First-principles data

Compound & Symmetry & System & Method & Remark & Result \\
\hline
KAg5S3 & P-62c & S vacancy, site 6h at 0.09 0.87 0.25 & r²SCAN with HSE06 band edges & further charges may be stable & number of unpaired electrons in the +1 charge state 1; number of unpaired electrons in the 0 charge state 0.00 \\
Ca6GaN5 & P63/mcm & interstitial N & r²SCAN with HSE06 band edges & further charges may be stable & number of unpaired electrons in the +3 charge state 0.00; number of unpaired electrons in the +2 charge state 1; number of unpaired electrons in the +1 charge state 2; number of unpaired electrons in the 0 charge state 1 \\